Calculated properties

LiIrF6 [R-3m]
functional: DFT-r2SCAN
formation energy: -1.92 eV atom⁻¹

tetragonal CaMg3SiN4 [I41/a, #88], Al dopant on a Mg site (Al_{Mg}), site 16f at 0.03 0.09 0.56
functional: r2SCAN with HSE06 band edges
unpaired electron count at charge +1: 0.00
unpaired electron count at charge 0: 1

orthorhombic SmBr3 [Cmcm, #63], at 600 K
functional: r2SCAN+rVV10
κph: 1.0 W/m·K
lattice thermal conductivity κl in the absence of isotopic disorder: 1.0 W/m·K
lattice thermal conductivity at a grain size of 100 nm: 0.90 W/m·K
lattice contribution to the thermal diffusivity: 0.74 mm²/s
CV: 1.41 MJ/(m³ K)
heat-capacity-weighted anharmonic linewidth-to-frequency ratio in percent: 5.3

monoclinic Li2PaNpS4 [P2/m, #10]
functional: DFT-r2SCAN
density of states at the Fermi level with spin-orbit coupling: 0.37 per eV per atom